DFT results

r2SCAN, against HSE06's band edges gives tungsten at the tantalum position in Li₅TaO₅ (C2/m) a defect-related photoluminescence (PL) peak energy of 2.69 eV and a classical capture barrier height in the configuration coordinate diagram of 1.71 eV.